Ga$_3$AgLu$_2$ (space group #156); r²SCAN+rVV10; interfacial adhesion work W$_{adh}$ with Cu(111) at the r²SCAN+rVV10 level 2.62 J/m^2; adhesion-to-cohesion ratio for contact with copper (111) at the r²SCAN-rVV10 level 0.70